Computed values

PbAl2O4 (Ama2, orthorhombic), at 300 K
functional: DFT-r2SCAN
median free path (heat carriers): 2.7 nm
median speed (heat carriers): 2.2 km/s
median lifetime (heat carriers): 1.2 ps

MgZn11Ga (C2/m, monoclinic)
functional: DFT-r2SCAN
resistivity times mean free path along worst axis: 13.4 ×10⁻¹⁶ Ω m²

MnFeAl2 (I4/mmm, tetragonal)
functional: r2SCAN with spin-orbit coupling in second variation
orbital moment of the most magnetic atom in r2SCAN: 0.010 μB

BiSb3Se6 (P2_1/m, monoclinic)
functional: DFT-HSE06
calculated least direct gap: 1.08 eV
calculated band gap with spin-orbit coupling: 0.56 eV
calculated least direct gap with spin-orbit coupling: 0.79 eV

C5H12Cl2N4OZn (P-1, triclinic)
functional: r2SCAN+rVV10
shear modulus: 4.9 GPa
Young's modulus: 12.9 GPa
Poisson ratio: 0.32
density: 1.83 g/cm³
hydrostatic bulk modulus: 10.3 GPa
universal anisotropy index: 6.0

ScPd on 6H-SiC(000-1)
functional: DFT-r2SCAN
interface energy: 1.53 J/m²

Mg30CrSnO32 (P4/mmm)
functional: r2SCAN+U
net magnetic moment: 0.00 μB/atom

NiCu5 (Cmmm), at 5 GPa
functional: DFT-r2SCAN
lattice constant a: 3.545 Å
lattice constant b: 10.53 Å
lattice constant c: 3.513 Å
density: 9.533 g/cm³
mean distance to the nearest neighbour: 2.475 Å
shortest distance from Ni to its first shell of neighbours: 2.474 Å

Yb4Mg3H14 (P-62m, hexagonal), free holes
functional: r2SCAN + SOC
remark: The undoped crystal's own electrons and holes change the coefficient by 10 μV/K or more up to 10¹⁹ per cm³ at 300 K, up to 10²¹ at 600 K and up to 10²¹ at 900 K, and the second set's often at heavier doping and lower temperature too. Those values, of which some even have their sign reversed, hang on the gap, and on giving electrons and holes the same relaxation time. r2SCAN usually makes a gap too narrow. HSE06 gives these bands a gap of 1.83 eV; The holes are so heavy that they may hop rather than move in bands, which the calculation assumes
highest power factor over relaxation time (300 K): 1.9 ×10¹⁰ W/(m K² s)

Ca2Rh2O7 (Fd-3m, cubic)
functional: DFT-r2SCAN
calculated whole band gap of the insulating spin: 1.97 eV

Rh2Te (Pnma, orthorhombic)
functional: DFT-PBEsol
density: 11.21 g/cm³
energy above competing phases: 105 meV/atom
states at Fermi level: 0.28 per eV per atom

CdSn2As2 (10-11) (R-3m, rhombohedral), outermost layer Sn, subsurface As and, on the other side, outermost layer Cd, subsurface Sn
functional: r2SCAN+rVV10
mean surface energy: 0.74 J/m²
mean tensile surface stress averaged over directions: -0.2 N/m

AgInGeTe4 (I-4, tetragonal), germanium-on-indium antisite
functional: r2SCAN+rVV10 with HSE06 band edges
zero phonon line (hole capture at charge 0): 0.76 eV
relaxation energy (hole capture at charge 0): 0.27 eV
mean phonon energy (hole capture at charge 0): 13 meV
lower bound on the Huang Rhys factor (hole capture at charge 0): 20.7
classical barrier to nonradiative capture (hole capture at charge 0): 0.23 eV
emission peak if radiative (hole capture at charge 0): 0.50 eV

K2TlTiCl6 (P-1, triclinic)
functional: r2SCAN+U+rVV10
electron density of states mass: 5.1 m_e
effective density of conduction states at 300 K: 2.9e+20 per cm³
distance to the next conduction band of its spin: 0.01 eV
distance to the conduction bottom of the other spin: 0.59 eV
hole mass: 5.2 m_e
hole density of states mass: 5.2 m_e

LiBiGe3Te5 (R3m)
functional: r2SCAN+rVV10
hole mass (in the ab plane): 0.35 m_e
hole mass (along c): 0.56 m_e

crystalline MoW on a HfO2 substrate
functional: r2SCAN with HSE06 band edges
remark: a learned potential made the glass; doubtful
hole barrier: 3.948 eV

Heusler Fe2TiSi, titanium vacancy
functional: r2SCAN with HSE06 band edges
transition level above valence band (+2/+1): 0.38 eV
transition level below conduction band (+2/+1): 1.55 eV
transition level above valence band (+1/0): 0.40 eV
transition level below conduction band (+1/0): 1.53 eV
transition level above valence band (0/-1): 0.79 eV
transition level below conduction band (0/-1): 1.14 eV

HfNiAu (Cmcm, orthorhombic)
functional: DFT-r2SCAN
permittivity at 633 nm (ε1): 14
permittivity at 633 nm (ε2): 12

Ba2MgAu4Al3 (P-4m2, tetragonal)
functional: DFT-r2SCAN
plasma frequency: 4.10 eV
rms Fermi velocity: 4.62 ×10⁵ m/s
resistivity times mean free path: 15.2 ×10⁻¹⁶ Ω m²
lowest plasma frequency: 3.52 eV
highest plasma frequency: 4.36 eV
resistivity times mean free path along best axis: 13.1 ×10⁻¹⁶ Ω m²

LaH2Br (R-3m)
functional: HSE06+D3
volume: 18.7 Å³/atom

Rb3Sm3US8 (R-3m, rhombohedral)
functional: r2SCAN+rVV10
mean Bader basin volume (Rb): 28.3 Å³
mean Bader basin volume (Sm): 18.0 Å³
mean Bader basin volume (U): 19.7 Å³
mean Bader basin volume (S): 34.1 Å³

Sr4CuAuBi2 (P4/mmm)
functional: DFT-r2SCAN
shear modulus (Hill average): 21.62 GPa
Young's modulus (Hill average): 54.26 GPa
elastic constant C11: 64.74 GPa
elastic constant C12: 30.65 GPa
elastic constant C13: 15.88 GPa

(TiO2)0.667(GeO2)0.24(Nb2O5)0.093 glass
functional: r2SCAN+rVV10
remark: a learned potential made the glass; this method failed its lab check; its conductivities tend to be low
Allen-Feldman thermal conductivity (600 K): 1.14 W/(m K)

Co2FeV3(PO4)6 (P1)
functional: r2SCAN+U
mean Bader charge (Co): 1.52 e
mean Bader charge (Fe): 2.07 e
mean Bader charge (V): 2.24 e
mean Bader charge (P): 3.90 e
mean Bader charge (O): -1.47 e